Calculated properties

* Fd-3m Si(100) on P212121 BeO2H2(011): r2SCAN+rVV10 work of separation (WoS) 0.958 J/m2, shortest nearest-neighbor distance across the interface 1.74 angstrom, interface dipole potential 1.63 eV
* tetragonal W5Si3(100)/rhombohedral MgCN2(01-12) stack: r2SCAN+rVV10 (remark: this method failed a lab check: work of separation) work of separation (WoS) 0.924 J/m2